Calculated properties

[r²SCAN with spin–orbit coupling] Tl6TeO12 (R-3), mobile holes (h⁺) (remark: The undoped crystal's own electrons and holes change the coefficient by 10 μV/K or more up to 10²⁰ per cm³ at 300 K, up to 10²¹ at 600 K and up to 10²¹ at 900 K, and the second set's often at heavier doping and lower temperature too. Those values, of which some even have their sign reversed, hang on the gap, and on giving electrons and holes the same relaxation time. r2SCAN usually makes a gap too narrow. HSE06 gives these bands a gap of 0.81 eV; The holes are so heavy that they may hop rather than move in bands, which the calculation assumes): absolute Seebeck coefficient S(T = 900 K) at doping level N = 1e+18 cm⁻³ = -94 uV/K, absolute Seebeck coefficient S(T = 900 K) at doping level N = 1e+19 cm⁻³ = -95 uV/K, absolute Seebeck coefficient S(T = 900 K) at doping level N = 1e+20 cm⁻³ = -101 uV/K, absolute Seebeck coefficient S(T = 900 K) at doping level N = 1e+21 cm⁻³ = 34 uV/K